Simulation summary

1. LiZn2BO4 (Pmn21, #31): r2SCAN, averaged at 300 K avg. m_h* 2.37 m₀